Computed values

Compound & Symmetry & Theory & Remark & Result \\
\hline
monoclinic GaB$_3$N$_3$As & Cm, monoclinic & LDA & - & cell volume V 185.9 Å³; number of formula units Z 2 \\
hexagonal LuHf$_2$Zr & P$\bar{6}$m2, hexagonal & MACE-MPA-0 (machine-learned potential) & - & unit cell volume (4 atoms) 96.32 Å³; volume per atom 24.08 Å³ \\
Ge2TiSnO6 & R3m & PBE & - & unit-cell volume (hexagonal axes, 30 atoms) 400.1 Å³; volume per atom 13.34 Å³ \\
hexagonal Ba$_4$Ta$_2$O$_9$ & P6$_3$/m, hexagonal & PET-OMAD-S (machine-learned potential) & - & unit cell volume (Z = 2) 526.3 Å³; volume per atom 17.54 Å³ \\
monoclinic Rb$_2$InBr$_3$ & C2/c, monoclinic & r²SCAN+rVV10 & - & cell volume V (Z = 4) 913.2 Å³ \\
trigonal Cs$_3$As$_5$O$_9$ & P31m, trigonal & r2SCAN & - & conventional cell volume (17 atoms) 385.6 Å³ \\
orthorhombic ZrMo$_2$Ni$_2$B$_4$ & Immm, orthorhombic & r2SCAN & - & cell volume (Z = 2) 186.3 Å³ \\
TiRu2OsAl2 & Cmmm & r2SCAN & - & unit cell volume 164.9 Å³; number of formula units Z 2 \\
zinc blende ZnS & - & LDA & - & volume of the unit cell 148.3 Å³; number of atoms in the cell 8 \\
tetragonal TiNbCu$_3$Al$_3$ & P4mm, tetragonal & PET-OMAD-S (machine-learned potential) & - & unit cell volume 114.8 Å³; number of formula units Z 1; volume per atom 14.35 Å³ \\
cubic Zn$_2$Co$_3$MoS$_8$ & P$\bar{4}$3m, cubic & r2SCAN & - & cell volume (Z = 4) 905.5 Å³ \\
triclinic SiTeS & P$\bar{1}$, triclinic & HSE06 & - & volume of the unit cell (6 atoms) 223.4 Å³ \\
monoclinic Rb$_2$Se$_5$ & C2/m, monoclinic & B1WC & - & conventional cell volume 419.5 Å³; number of formula units Z 2; volume per atom 29.97 Å³ \\
orthorhombic Fe$_2$PdNi$_5$ & Pmmm, orthorhombic & PBEsol & - & cell volume V 89.69 Å³; number of atoms in the cell 8 \\
B2 AuZn & Pm$\bar{3}$m, cubic & CHGNet 0.3.0 (machine-learned potential) & - & unit-cell volume 32.59 Å³; number of formula units Z 1; volume per atom 16.30 Å³ \\
hexagonal YIr & P6$_3$/mmc, hexagonal & HSE06 & doubtful: it relaxed to a cell whose proportions differ from the given one's by over 8% & conventional cell volume (Z = 2) 89.71 Å³ \\